DFT results

Compound  Symmetry  Functional  Bandgap calculated with the DD-RSH-CAM functional [eV]
BeCdGe2As4  I-4  DD-RSH-CAM  1.02
ZnMgS₂  Pmn2₁, No. 31  DD-RSH-CAM  4.79